First-principles data

PtTe2Br (C2/m)
functional: r²SCAN+rVV10
mean imaginary dielectric constant ε₂ due to interband transitions at wavelengths of 800 to 2500 nm: 15

BaPd2Pt (R-3m)
functional: r2SCAN meta-GGA
mean imaginary dielectric constant ε₂ due to interband transitions at wavelengths of 800 to 2500 nm: 32

LaMgBi2 (P4/nmm)
functional: r²SCAN+rVV10
mean imaginary dielectric constant ε₂ due to interband transitions at wavelengths of 800 to 2500 nm: 20

dizirconium carbide (Pnma)
functional: r2SCAN meta-GGA
mean imaginary dielectric constant ε₂ due to interband transitions at wavelengths of 800 to 2500 nm: 30

Zr2CP (P63/mmc)
functional: r2SCAN meta-GGA
mean imaginary dielectric constant ε₂ due to interband transitions at wavelengths of 800 to 2500 nm: 8.8

W3MnB4 (Pmm2)
functional: r2SCAN meta-GGA
mean imaginary dielectric constant ε₂ due to interband transitions at wavelengths of 800 to 2500 nm: 43

Ta2Be3Al (P6_3/mmc)
functional: r2SCAN meta-GGA
mean imaginary dielectric constant ε₂ due to interband transitions at wavelengths of 800 to 2500 nm: 38

Mo2AsS2 (P2_1/m)
functional: r2SCAN meta-GGA
mean imaginary dielectric constant ε₂ due to interband transitions at wavelengths of 800 to 2500 nm: 14

Dy6FeSb2 (P-62m)
functional: r²SCAN+rVV10
mean imaginary dielectric constant ε₂ due to interband transitions at wavelengths of 800 to 2500 nm: 30

Pd8Au (I4/mmm)
functional: r2SCAN meta-GGA
mean imaginary dielectric constant ε₂ due to interband transitions at wavelengths of 800 to 2500 nm: 42

YZr2InN (P4/mmm)
functional: r2SCAN meta-GGA
mean imaginary dielectric constant ε₂ due to interband transitions at wavelengths of 800 to 2500 nm: 19

Sr2Cu4SbAs3 (P-4m2)
functional: r2SCAN meta-GGA
mean imaginary dielectric constant ε₂ due to interband transitions at wavelengths of 800 to 2500 nm: 14